Simulation summary

1. titanium tin oxide Ti2SnO6 in P-31m, no. 162, V_Ti defect, at the allowed chemical potentials that minimize its formation energy: r²SCAN with HSE06 band edges (remark: further charges may be stable) defect formation energy E^f for a mid-gap Fermi level 5.60 eV
2. calcium bismuth phosphide Ca3BiP in Pnma, no. 62: r²SCAN+rVV10 wavenumber shift per unit pressure of the highest-lying mode 13.0 cm-1/GPa, Grüneisen constant of the highest-frequency vibration 1.71, lowest Grüneisen parameter among modes from 50 cm-1 upward 0.1, K 41 GPa